Cd2SnHgS2Te2 (Cm); DFT-LDA; unit cell volume 472.4 Å³; number of formula units Z 2; volume per atom 29.52 Å³
intermetallic MgZrPdIn (F-43m); MS-B86bl; volume of the conventional unit cell 310.2 Å³; number of formula units Z 4
Sr3Fe2O4Br2 (I4/mmm); DFT (r2SCAN); cell volume V 388.3 Å³; number of atoms in the cell 22; volume per atom 17.65 Å³
L12 FePd3; DFT-LDA; conventional cell volume 54.37 Å³; number of atoms in the cell 4
gold bismuth oxide (AuBi3O6) (P2/m); hybrid DFT (HSE06); conventional cell volume (10 atoms) 155.2 Å³
intermetallic Ta2Nb3Mo (P-3m1); PET-OMat-S (machine-learned potential); cell volume 106.9 Å³; number of atoms in the cell 6
Janus SnSSe (P3m1); rev-vdW-DF2; volume of the conventional unit cell (Z = 1) 75.21 Å³; volume per atom 25.07 Å³
lithium strontium lanthanum telluride (LiSr2LaTe4) (P2/m); r2SCAN+rVV10; volume of the unit cell (8 atoms) 276.3 Å³